First-principles data

compound & space group & functional & lowest optical phonon frequency at Γ (imaginary shown as negative) [cm^-1] \\
\hline
intermetallic Hf$_{2}$MoIn & P4/mmm & HSE06 & 87.35 \\